compound & symmetry & system & method & remark & formation energy ΔE$_{f}$ with the Fermi level at the center of the bandgap [eV] \\
\hline
Ag2CuAsO4 & P1 & Cu on As's site, in the growth that favours it most & r2SCAN with HSE06 band edges & further charges may be stable & 3.48 \\
Al$_{4}$TiO$_{8}$ & C2/m & vacant Al site (Va$_{Al}$), Wyckoff 4i, x = 0.46, y = 0, z = 0.29, growth conditions giving the defect its lowest formation energy & r2SCAN with HSE06 band edges & - & 3.60 \\
wurtzite ZnTe & P63mc & Ho on Zn's site, in the growth that favours it most & r2SCAN+rVV10 with HSE06 band edges & - & 1.77 \\
ScWN$_{3}$ & P2$_{1}$/m & C atom occupying a N lattice site (C$_{N}$), 2e (0.63, 0.25, 0.11), μ$_{i}$ from equilibrium with the host's decomposition phases & r2SCAN with HSE06 band edges & further charges may be stable & 3.54 \\
ferroelectric lithium niobate & R3c & vacant Li site (Va$_{Li}$), in the growth environment that most promotes this defect & r2SCAN with HSE06 band edges & - & 0.71 \\
rubidium dihydrogen phosphite & P2$_{1}$/c & interstitial H (H$_{i}$), chemical potentials set by the host's decomposition products & r2SCAN with HSE06 band edges & - & 1.31 \\
Tb2S3 & Pnma & Y on Tb's site, site 4c at 0.01 0.25 0.19, in the growth that favours it most & r2SCAN with HSE06 band edges & - & -0.01 \\
half-Heusler DyPdBi & - & Sb atom occupying a Bi lattice site (Sb$_{Bi}$), in the growth environment that most promotes this defect & r2SCAN with HSE06 band edges & - & 0.02 \\
fibrous red phosphorus (P) & - & H interstitial (H$_{i}$), in the growth environment that most promotes this defect & r2SCAN+rVV10 with HSE06 band edges & - & 1.20 \\
B-type scandium oxide & - & vacant O site (Va$_{O}$), Wyckoff 4i, x = 0.03, y = 0, z = 0.66, growth conditions giving the defect its lowest formation energy & r2SCAN with HSE06 band edges & further charges may be stable & -1.87 \\
NiAs-type barium oxide & - & interstitial O (O$_{i}$), in the growth environment that most promotes this defect & r2SCAN with HSE06 band edges & - & 1.31 \\
silicon diselenide & I4/mcm & Al atom occupying a Si lattice site (Al$_{Si}$), in the growth environment that most promotes this defect & r2SCAN+rVV10 with HSE06 band edges & - & 0.26 \\
orthorhombic bismuth tantalate & - & vacant O site (Va$_{O}$), Wyckoff site 8e at 0.14, 0.7, 0.01, growth conditions giving the lowest defect formation energy & r2SCAN with HSE06 band edges & further charges may be stable & 0.46 \\
RbNa$_{2}$BO$_{3}$ & Pmmn & H interstitial (H$_{i}$), in the growth environment that most promotes this defect & r2SCAN with HSE06 band edges & - & 1.79 \\
AgCuCdGeSe$_{4}$ & I-4 & F atom occupying a Se lattice site (F$_{Se}$), in the growth environment that most promotes this defect & r2SCAN+rVV10 with HSE06 band edges & - & 1.26 \\
cadmium diphosphide & I4$_{1}$22 & Si atom occupying a P lattice site (Si$_{P}$), in the growth environment that most promotes this defect & r2SCAN with HSE06 band edges & - & 1.54 \\
SrZnF$_{4}$ & I4$_{1}$/a & O atom occupying a F lattice site (O$_{F}$), in the growth environment that most promotes this defect & r2SCAN with HSE06 band edges & - & 1.70 \\
TeO2 & Fdd2 & O vacancy, in the growth that favours it most & r2SCAN with HSE06 band edges & further charges may be stable & 1.16 \\
Ta$_{2}$Ni$_{3}$S$_{8}$ & Pbam & Ti atom occupying a Ta lattice site (Ti$_{Ta}$), in the growth environment that most promotes this defect & r2SCAN with HSE06 band edges & - & 0.65 \\
diamond cubic silicon & - & Mn interstitial (Mn$_{i}$), in the growth environment that most promotes this defect & r2SCAN with HSE06 band edges & - & 2.07 \\
SrMgGe & Pnma & Mg antisite on the Sr site (Mg$_{Sr}$), in the growth environment that most promotes this defect & r2SCAN with HSE06 band edges & - & 0.58 \\
molybdenum sulfide selenide & P-3m1 & vacant Se site (Va$_{Se}$), in the growth environment that most promotes this defect & r2SCAN+rVV10 with HSE06 band edges & - & 1.62 \\
Nb$_{2}$O$_{2}$(Se$_{2}$O$_{5}$)(SeO$_{3}$)$_{2}$ & Pc & H interstitial (H$_{i}$), in the growth environment that most promotes this defect & r2SCAN with HSE06 band edges & - & 0.39 \\
ordered WSe$_{0.5}$S$_{1.5}$ & Pm & H interstitial (H$_{i}$), in the growth environment that most promotes this defect & r2SCAN+rVV10 with HSE06 band edges & - & 2.07 \\
Nd10S19 & P42/n & Cl on S's site, site 2a at 0.25 0.25 0.25, in the growth that favours it most & r2SCAN with HSE06 band edges & - & 0.18 \\
ordered Hg$_{0.5}$Zn$_{0.5}$Te & P-4m2 & Te antisite on the Hg site (Te$_{Hg}$), in the growth environment that most promotes this defect & r2SCAN+rVV10 with HSE06 band edges & - & 1.52 \\
BaGa$_{2}$Ge$_{2}$O$_{8}$ & P2$_{1}$/c & interstitial O (O$_{i}$), in the growth environment that most promotes this defect & r2SCAN with HSE06 band edges & - & 2.64 \\
Na$_{2}$PdO$_{2}$ & Immm & Cl atom occupying an O lattice site (Cl$_{O}$), in the growth environment that most promotes this defect & r2SCAN with HSE06 band edges & further charges may be stable & 3.02 \\
magnesium cyanamide & R-3m & O atom occupying a N lattice site (O$_{N}$), in the growth environment that most promotes this defect & r2SCAN with HSE06 band edges & - & 3.12 \\
orthorhombic magnesium silicon nitride & - & vacant Si site (Va$_{Si}$), in the growth environment that most promotes this defect & r2SCAN with HSE06 band edges & - & 8.45 \\
delafossite CuRhO2 & R-3m & Dy on Cu's site, in the growth that favours it most & r2SCAN with HSE06 band edges & further charges may be stable & 4.24 \\
ordered ZnSe$_{0.5}$S$_{0.5}$ & P-4m2 & vacant Se site (Va$_{Se}$), in the growth environment that most promotes this defect & r2SCAN with HSE06 band edges & further charges may be stable & 2.05 \\